Simulation summary

## Ta8Rh2GaSn (space group P422)
hybrid DFT (HSE06) results
unit cell volume (12 atoms): 210.2 Å³